When MgCoZn2 in I4/mmm is calculated with DFT (r2SCAN), the net spin moment is 0.28 μB per atom.
We ran r2SCAN+rVV10 on Na8CaPdSc4O12 in #2 and found that its net spin moment is 0.00 μB per atom.
We ran HSE03 on RuCo2CuAl4(100) surface in #139 (t_film = 5.9 Å) and found that its net spin moment is 0.31 μB per atom.
We ran DFT (r2SCAN) on MnRhCuAu in #119 and found that its net spin moment is 0.00 μB per atom.
We ran DFT (r2SCAN) on RhSnS in #14 and found that its net spin moment is 0.00 μB per atom.
We ran DFT (r2SCAN) on La5Au in #123 and found that its net spin moment is 0.00 μB per atom.
When ScSiTe3 in #148 is calculated with r2SCAN+rVV10, the net spin moment is 0.00 μB per atom.
When RhSiSe in #61 is calculated with r2SCAN+rVV10, the net spin moment is 0.00 μB per atom.
When Bi3SbO7 in P-1 is calculated with DFT (r2SCAN), the net spin moment is 0.00 μB per atom.
When EuMg5As4 in P-3m1 is calculated with DFT (r2SCAN), the net spin moment is 0.70 μB per atom.
When SrMgSnO4 in Pmc21 is calculated with DFT (r2SCAN), the net spin moment is 0.00 μB per atom.
We ran DFT (r2SCAN) on BaTi2PdAs4 in Pmmn and found that its net spin moment is 0.00 μB per atom.
We ran DFT (r2SCAN) on CeMgAu in #189 (remark: the magnetic order is undecided) and found that its net spin moment is 0.43 μB per atom.
When Fe2Co4ZnSi in #123 (superlattice with a 1 + 1 repeat) is calculated with hybrid DFT (HSE06), the net spin moment is 1.35 μB per atom.
When BaCoGe in #12 is calculated with DFT (r2SCAN), the net spin moment is 0.00 μB per atom.
When RhIrSb2S2 in #4 is calculated with DFT (r2SCAN), the net spin moment is 0.00 μB per atom.